DFT results

cubic BiK3 was studied in r2SCAN meta-GGA, where its cell volume V equals 636.5 Å³ and its number of formula units Z equals 4.